DFT results

r2SCAN+rVV10 run on tetragonal Cs2PdBr2F4 [I4/mmm] finished: unit-cell volume (Z = 2) = 408.6 Å³
BLYP run on tetragonal HgZn3Se4 [P-4m2] finished: unit-cell volume = 208.1 Å³, number of formula units Z = 1